First-principles data

* hexagonal KPb2(CO3)2F (P6_3/mmc): r²SCAN+rVV10 vibrational entropy at 50 K 44 J/(mol K), vibrational entropy at 100 K 118 J/(mol K), vibrational entropy at 200 K 232 J/(mol K), vibrational entropy at 298 K 311 J/(mol K), vibrational entropy at 600 K 476 J/(mol K), vibrational entropy at 1000 K 614 J/(mol K)
* L21 Fe2VAl: r²SCAN vibrational entropy at 50 K 1.2 J/(mol K), vibrational entropy at 100 K 12.0 J/(mol K), vibrational entropy at 200 K 47.6 J/(mol K), vibrational entropy at 298 K 78.8 J/(mol K), vibrational entropy at 600 K 142.4 J/(mol K), vibrational entropy at 1000 K 192.0 J/(mol K)
* CuAl2AsSe2 (I-4m2): r²SCAN vibrational entropy at 50 K 21.0 J/(mol K), vibrational entropy at 100 K 63.0 J/(mol K), vibrational entropy at 200 K 135.0 J/(mol K), vibrational entropy at 298 K 186.6 J/(mol K), vibrational entropy at 600 K 285.6 J/(mol K), vibrational entropy at 1000 K 361.2 J/(mol K)
* CaSiN2 (Pbca): r²SCAN vibrational entropy at 50 K 3.2 J/(mol K), vibrational entropy at 100 K 13.2 J/(mol K), vibrational entropy at 200 K 37.6 J/(mol K), vibrational entropy at 298 K 60.8 J/(mol K), vibrational entropy at 600 K 115.2 J/(mol K), vibrational entropy at 1000 K 162.4 J/(mol K)
* tetragonal Al2CTe (I-42d): r²SCAN vibrational entropy at 50 K 6.4 J/(mol K), vibrational entropy at 100 K 23.6 J/(mol K), vibrational entropy at 200 K 58.8 J/(mol K), vibrational entropy at 298 K 87.6 J/(mol K), vibrational entropy at 600 K 148.4 J/(mol K), vibrational entropy at 1000 K 197.2 J/(mol K)
* hexagonal Ba3Fe2PtO9 (P6_3mc): r²SCAN+U vibrational entropy at 50 K 27 J/(mol K), vibrational entropy at 100 K 98 J/(mol K), vibrational entropy at 200 K 242 J/(mol K), vibrational entropy at 298 K 357 J/(mol K), vibrational entropy at 600 K 592 J/(mol K), vibrational entropy at 1000 K 777 J/(mol K)
* tetragonal YAgSe2 (P-42_1m): r²SCAN vibrational entropy at 50 K 28.0 J/(mol K), vibrational entropy at 100 K 70.8 J/(mol K), vibrational entropy at 200 K 130.8 J/(mol K), vibrational entropy at 298 K 168.4 J/(mol K), vibrational entropy at 600 K 237.2 J/(mol K), vibrational entropy at 1000 K 288.0 J/(mol K)
* orthorhombic Zn3CoO4 (Pmn2_1): r²SCAN+U vibrational entropy at 50 K 13.6 J/(mol K), vibrational entropy at 100 K 48.8 J/(mol K), vibrational entropy at 200 K 117.6 J/(mol K), vibrational entropy at 298 K 176.0 J/(mol K), vibrational entropy at 600 K 298.4 J/(mol K), vibrational entropy at 1000 K 396.8 J/(mol K)
* monoclinic CrSnO4 (C2/m): r²SCAN+U vibrational entropy at 50 K 3.6 J/(mol K), vibrational entropy at 100 K 18.0 J/(mol K), vibrational entropy at 200 K 57.6 J/(mol K), vibrational entropy at 298 K 96.0 J/(mol K), vibrational entropy at 600 K 183.6 J/(mol K), vibrational entropy at 1000 K 255.6 J/(mol K)
* monoclinic SrCoAs2O7 (P2_1/c): r²SCAN+U vibrational entropy at 50 K 18 J/(mol K), vibrational entropy at 100 K 64 J/(mol K), vibrational entropy at 200 K 154 J/(mol K), vibrational entropy at 298 K 228 J/(mol K), vibrational entropy at 600 K 388 J/(mol K), vibrational entropy at 1000 K 520 J/(mol K)
* triclinic Li2PaWO6 (P-1): r²SCAN vibrational entropy at 50 K 14 J/(mol K), vibrational entropy at 100 K 50 J/(mol K), vibrational entropy at 200 K 132 J/(mol K), vibrational entropy at 298 K 203 J/(mol K), vibrational entropy at 600 K 356 J/(mol K), vibrational entropy at 1000 K 479 J/(mol K)
* orthorhombic Ca2AuN (Cmcm): r²SCAN vibrational entropy at 50 K 23.2 J/(mol K), vibrational entropy at 100 K 51.6 J/(mol K), vibrational entropy at 200 K 98.8 J/(mol K), vibrational entropy at 298 K 133.2 J/(mol K), vibrational entropy at 600 K 199.2 J/(mol K), vibrational entropy at 1000 K 249.2 J/(mol K)
* MgCu2-type BaRh2: r²SCAN vibrational entropy at 50 K 22.5 J/(mol K), vibrational entropy at 100 K 59.4 J/(mol K), vibrational entropy at 200 K 106.5 J/(mol K), vibrational entropy at 298 K 135.3 J/(mol K), vibrational entropy at 600 K 187.2 J/(mol K), vibrational entropy at 1000 K 225.3 J/(mol K)
* trigonal ScWMoO6 (P-31c): r²SCAN+U vibrational entropy at 50 K 7.2 J/(mol K), vibrational entropy at 100 K 32.4 J/(mol K), vibrational entropy at 200 K 95.4 J/(mol K), vibrational entropy at 298 K 154.8 J/(mol K), vibrational entropy at 600 K 287.1 J/(mol K), vibrational entropy at 1000 K 396.0 J/(mol K)
* Cu3PSe4 (I-42m): r²SCAN vibrational entropy at 50 K 40.0 J/(mol K), vibrational entropy at 100 K 108.0 J/(mol K), vibrational entropy at 200 K 216.0 J/(mol K), vibrational entropy at 298 K 288.0 J/(mol K), vibrational entropy at 600 K 423.2 J/(mol K), vibrational entropy at 1000 K 524.0 J/(mol K)
* hexagonal BaZnOTe (P6_3mc): r²SCAN+rVV10 vibrational entropy at 50 K 24.0 J/(mol K), vibrational entropy at 100 K 60.0 J/(mol K), vibrational entropy at 200 K 112.8 J/(mol K), vibrational entropy at 298 K 148.0 J/(mol K), vibrational entropy at 600 K 214.8 J/(mol K), vibrational entropy at 1000 K 264.8 J/(mol K)